crystal  symmetry  case  method  remark  result
In$_{4}$SeS$_{3}$  #31  electrons  HSE06 + SOC  -  thermopower at 600 K for a doping level of 1e+18 cm⁻³ -495 μV/K; thermopower at 600 K for a doping level of 1e+19 cm⁻³ -300 μV/K; thermopower at 600 K for a doping level of 1e+20 cm⁻³ -126 μV/K
CaBiGaB2O7  Cmm2  electrons  r²SCAN + SOC  -  thermopower at 600 K for a doping level of 1e+18 cm⁻³ -695 μV/K; thermopower at 600 K for a doping level of 1e+19 cm⁻³ -497 μV/K; thermopower at 600 K for a doping level of 1e+20 cm⁻³ -302 μV/K; thermopower at 600 K for a doping level of 1e+21 cm⁻³ -124 μV/K
Sr$_{2}$TaN$_{3}$  #36  electrons  HSE06 + SOC  -  thermopower at 600 K for a doping level of 1e+18 cm⁻³ -501 μV/K; thermopower at 600 K for a doping level of 1e+19 cm⁻³ -306 μV/K; thermopower at 600 K for a doping level of 1e+20 cm⁻³ -131 μV/K; thermopower at 600 K for a doping level of 1e+21 cm⁻³ -71 μV/K
ZnBeSe$_{2}$  #33  holes  HSE06 + SOC  -  thermopower at 600 K for a doping level of 1e+18 cm⁻³ 573 μV/K; thermopower at 600 K for a doping level of 1e+19 cm⁻³ 378 μV/K; thermopower at 600 K for a doping level of 1e+20 cm⁻³ 200 μV/K; thermopower at 600 K for a doping level of 1e+21 cm⁻³ 72 μV/K
K4I2O9  P63/mmc  holes  HSE06 + SOC  The holes are so heavy that they may hop rather than move in bands, which the calculation assumes  thermopower at 600 K for a doping level of 1e+18 cm⁻³ 734 μV/K; thermopower at 600 K for a doping level of 1e+19 cm⁻³ 536 μV/K; thermopower at 600 K for a doping level of 1e+20 cm⁻³ 337 μV/K; thermopower at 600 K for a doping level of 1e+21 cm⁻³ 136 μV/K
Ba$_{3}$SrTa$_{2}$O$_{9}$  #194  electrons  r²SCAN + SOC  -  thermopower at 600 K for a doping level of 1e+18 cm⁻³ -722 μV/K; thermopower at 600 K for a doping level of 1e+19 cm⁻³ -524 μV/K; thermopower at 600 K for a doping level of 1e+20 cm⁻³ -330 μV/K; thermopower at 600 K for a doping level of 1e+21 cm⁻³ -151 μV/K
6R-PbI2  R-3m  electrons  r²SCAN + SOC  -  thermopower at 600 K for a doping level of 1e+18 cm⁻³ -554 μV/K; thermopower at 600 K for a doping level of 1e+19 cm⁻³ -357 μV/K; thermopower at 600 K for a doping level of 1e+20 cm⁻³ -171 μV/K; thermopower at 600 K for a doping level of 1e+21 cm⁻³ -36 μV/K
InGa$_{3}$N$_{4}$  #156  holes  HSE06 + SOC  -  thermopower at 600 K for a doping level of 1e+18 cm⁻³ 687 μV/K; thermopower at 600 K for a doping level of 1e+19 cm⁻³ 488 μV/K; thermopower at 600 K for a doping level of 1e+20 cm⁻³ 290 μV/K; thermopower at 600 K for a doping level of 1e+21 cm⁻³ 95 μV/K